Calculations on Zr5ZnSb3 (space group P6_3/mcm, hexagonal) with DFT (r2SCAN) yield a unit cell volume (Z = 2) of 377.6 Å³. With DFT (r2SCAN), we obtain for Ti4FeAl2O (space group P-3m1, trigonal) a unit cell volume of 112.7 Å³ and a number of formula units Z of 1. Calculations on Pb3Ti2O7 (space group I4/mmm) with r2SCAN+rVV10 yield a cell volume V of 315.8 Å³, a number of atoms in the cell of 24 and a volume per atom of 13.16 Å³. Calculations on Li2TaNbO6 (space group R3, rhombohedral) with LAK yield a unit cell volume (hexagonal axes) of 343.5 Å³ and a number of formula units Z of 3. With DFT (r2SCAN), we obtain for Tm4Pt3 (space group R-3, rhombohedral) a cell volume (hexagonal axes, 42 atoms) of 927.4 Å³. With GAM, we obtain for Ni4W (space group I4/m) a volume of the unit cell of 116.5 Å³, a number of atoms in the cell of 10 and a volume per atom of 11.65 Å³. With r2SCAN+U, we obtain for TlFeBr2F (space group P4/mmm, tetragonal) a cell volume of 117.8 Å³ and a number of atoms in the cell of 5. With DFT (r2SCAN), we obtain for Tl4SiS4 (space group Cc, monoclinic) a volume of the unit cell of 1021 Å³, a number of atoms in the cell of 36 and a volume per atom of 28.35 Å³. Calculations on GaSF (space group R3m, rhombohedral) with r2SCAN+D3(BJ) yield a unit cell volume (hexagonal axes) of 171.1 Å³ and a number of formula units Z of 3. With DFT (r2SCAN), we obtain for Er4PdGa12 (space group Im-3m, cubic) a volume of the unit cell of 616.4 Å³ and a number of formula units Z of 2. With PET-OMat-S (machine-learned potential), we obtain for Sr2GaSe4 (space group P21/c) a unit cell volume (Z = 8) of 1597 Å³. With DFT (r2SCAN), we obtain for MgNi3O7 (space group R-3) a conventional cell volume (hexagonal axes, 66 atoms) of 674.5 Å³.